DFT results

According to PBEsol, SnCdS2 [#186] has a unit cell volume (8 atoms) of 203.4 Å³.